PET-OMat-S (machine-learned potential) predicts that 2H-SiGe has a cell volume of 87.78 Å³ and a number of formula units Z of 2.
PET-OMat-S (machine-learned potential) gives Pt3CuCa2 (R-3m) a cell volume (hexagonal axes, Z = 3) of 332.4 Å³ and a volume per atom of 18.46 Å³.
HSEsol gives Al6InSb3As4 (C2/m) a cell volume of 574.9 Å³, a number of atoms in the cell of 28 and a volume per atom of 20.53 Å³.
r²SCAN predicts that IrRu2Nb (P4/mmm) has a cell volume (Z = 1) of 58.42 Å³ and a volume per atom of 14.61 Å³.
r2SCAN+rVV10 predicts that ordered Mg0.8Zn0.2Se (R3m) has a cell volume (hexagonal axes, 30 atoms) of 758.7 Å³ and a volume per atom of 25.29 Å³.
GGA-PBEsol predicts that Fe3ZrSc2Ge3 (Pnma) has a cell volume (36 atoms) of 539.3 Å³.
r²SCAN predicts that Sr2BaO3 (Immm) has a cell volume of 233.6 Å³, a number of atoms in the cell of 12 and a volume per atom of 19.46 Å³.
PBE+U gives SnMnLa3O8 (Cmcm) a cell volume (52 atoms) of 826.3 Å³.
r²SCAN predicts that ZnCuS2O8 (C2/m) has a cell volume (Z = 2) of 266.8 Å³.
GGA-PBEsol gives Cu2NaBr3 (Cmcm) a cell volume of 602.8 Å³ and a number of formula units Z of 4.
r²SCAN gives AgF3 (C2/c) a cell volume of 228.3 Å³ and a number of atoms in the cell of 16.
r²SCAN gives Sc5Sb4S (I4/mmm) a cell volume (Z = 2) of 479.8 Å³.
MACE-MPA-0 (machine-learned potential) gives AlGa2NP2 (P3m1) a cell volume (Z = 1) of 106.9 Å³ and a volume per atom of 17.81 Å³.
GGA-PBE gives ordered YSc0.5In0.5N2 (I-4m2) a cell volume of 217.4 Å³ and a number of atoms in the cell of 16.
GGA-PBEsol predicts that In2Cd2Sr (I4/mmm) has a cell volume (Z = 2) of 265.6 Å³.
DFT-LDA predicts that SnSr4O6 (R-3c) has a cell volume (hexagonal axes, 66 atoms) of 970.5 Å³.
r²SCAN predicts that BeBaAsH (P3m1) has a cell volume (4 atoms) of 74.08 Å³.
r²SCAN gives In2BaH2 (P-3m1) a cell volume (5 atoms) of 106.9 Å³.
r2SCAN+rVV10 predicts that Bi5TiCe3 (P63/mcm) has a cell volume of 515.5 Å³ and a number of atoms in the cell of 18.
SevenNet-0 (machine-learned potential) predicts that otavite (CdCO3) (R-3c) has a cell volume (hexagonal axes, Z = 6) of 360.6 Å³ and a volume per atom of 12.02 Å³.
r2SCAN+rVV10 gives Mg2Ca2As2O (I4/mmm) a cell volume of 262.9 Å³ and a number of atoms in the cell of 14.
GGA-PBEsol gives ordered W0.5Mo0.5O3 (P4/n) a cell volume of 215.6 Å³ and a number of atoms in the cell of 16.
DFT-LDA gives NiGe (P63/mmc) a cell volume (Z = 2) of 52.83 Å³.
GGA-PBEsol predicts that Mo2Ti5 (I4/mmm) has a cell volume of 226.5 Å³ and a number of formula units Z of 2.
r²SCAN predicts that FeCr4B3 (I4/mcm) has a cell volume of 290.2 Å³, a number of formula units Z of 4 and a volume per atom of 9.070 Å³.
r²SCAN gives Sc2N3 (P-3m1) a cell volume (Z = 1) of 58.31 Å³.
GGA-PBEsol gives ST12 Si a cell volume of 214.3 Å³, a number of atoms in the cell of 12 and a volume per atom of 17.86 Å³.
r²SCAN gives L12 Al3Ce a cell volume (4 atoms) of 81.72 Å³ and a volume per atom of 20.43 Å³.
GGA-PBEsol predicts that Nb2Tl4S11 (P-1) has a cell volume (Z = 2) of 846.9 Å³.
r2SCAN+rVV10 predicts that In4SCl3 (Pm-3m) has a cell volume of 226.4 Å³ and a number of atoms in the cell of 8.
r²SCAN predicts that Al2CuNi (Fm-3m) has a cell volume of 196.0 Å³, a number of formula units Z of 4 and a volume per atom of 12.25 Å³.
r2SCAN+rVV10 gives CuSn2ZnO4 (P4mm) a cell volume of 112.8 Å³, a number of formula units Z of 1 and a volume per atom of 14.10 Å³.